We ran r2SCAN+rVV10 on CsCdSb in P-6m2 and found that its unit-cell volume is 119.1 Å³, its number of atoms in the cell is 3 and its volume per atom is 39.71 Å³.
When Ni3Au in P63/mmc is calculated with DFT (PBEsol), the unit-cell volume is 96.66 Å³ and the number of formula units Z is 2.
We ran DFT (PBEsol) on TiCo in Pm-3m and found that its unit-cell volume (2 atoms) is 25.30 Å³.
When D019 Ni₃In is calculated with DFT (r2SCAN), the unit-cell volume (Z = 2) is 101.5 Å³.